Calculated properties

Calculations on Sn4IrRh3Ba2 (P-4m2) with DFT (r2SCAN) yield a CIELAB lightness L* of 78, an a* of -4, a b* coordinate in CIELAB colour space of 8 and a CIELAB chroma of 8.
With DFT (r2SCAN), we obtain for ZnCu6Pt5 (Immm) a CIELAB lightness L* of 83, an a* of -1, a b* coordinate in CIELAB colour space of 3 and a CIELAB chroma of 3.
With DFT (r2SCAN), we obtain for ScNiRhSi3 (I4/mmm) a CIELAB lightness L* of 75, an a* of 2, a b* coordinate in CIELAB colour space of 3 and a CIELAB chroma of 4.
Calculations on Ca2Ni3GaAs4 (P-4m2) with DFT (r2SCAN) yield a CIELAB lightness L* of 68, an a* of 6, a b* coordinate in CIELAB colour space of -4 and a CIELAB chroma of 7.
Calculations on Ga3Mg5Ba (Cmcm) with DFT (r2SCAN) yield a CIELAB lightness L* of 82, an a* of 2, a b* coordinate in CIELAB colour space of -2 and a CIELAB chroma of 3.
Calculations on In2Ir3Hf2 (R-3m) with DFT (r2SCAN) yield a CIELAB lightness L* of 73, an a* of -2, a b* coordinate in CIELAB colour space of 3 and a CIELAB chroma of 3.
Calculations on IrRuY4 (C2/c) with DFT (r2SCAN) yield a CIELAB lightness L* of 75, an a* of 1, a b* coordinate in CIELAB colour space of -2 and a CIELAB chroma of 2.
With DFT (r2SCAN), we obtain for SrCu5Si2 (Immm) a CIELAB lightness L* of 79, an a* of 6, a b* coordinate in CIELAB colour space of 18 and a CIELAB chroma of 19.
Calculations on Sn4Pd3ScLa2 (P-4m2) with DFT (r2SCAN) yield a CIELAB lightness L* of 75, an a* of -3, a b* coordinate in CIELAB colour space of 3 and a CIELAB chroma of 4.
Calculations on PdSmSi (Pnma) with DFT (r2SCAN) yield a CIELAB lightness L* of 72, an a* of 0.00, a b* coordinate in CIELAB colour space of 5 and a CIELAB chroma of 5.
Calculations on ScZrSeS (R3m) with DFT (r2SCAN) yield a CIELAB lightness L* of 80, an a* of -6, a b* coordinate in CIELAB colour space of 16 and a CIELAB chroma of 17.
Calculations on AlCu4Ca (Cmmm) with DFT (r2SCAN) yield a CIELAB lightness L* of 88, an a* of 1, a b* coordinate in CIELAB colour space of 15 and a CIELAB chroma of 15.
Calculations on BaCa2La (R3m) with DFT (r2SCAN) yield a CIELAB lightness L* of 81, an a* of 1, a b* coordinate in CIELAB colour space of -1 and a CIELAB chroma of 2.
With r2SCAN+rVV10, we obtain for VSrP (P4/nmm) a CIELAB lightness L* of 69, an a* of 4, a b* coordinate in CIELAB colour space of 3 and a CIELAB chroma of 5.
With DFT (r2SCAN), we obtain for BaPd4Si2 (P42/mnm) a CIELAB lightness L* of 77, an a* of 2, a b* coordinate in CIELAB colour space of 1 and a CIELAB chroma of 2.
Calculations on Rh2HfSi2 (I4/mmm) with DFT (r2SCAN) yield a CIELAB lightness L* of 78, an a* of 0.00, a b* coordinate in CIELAB colour space of 9 and a CIELAB chroma of 9.
With DFT (r2SCAN), we obtain for Ta4NiIr (I422) a CIELAB lightness L* of 80, an a* of 1, a b* coordinate in CIELAB colour space of 1 and a CIELAB chroma of 1.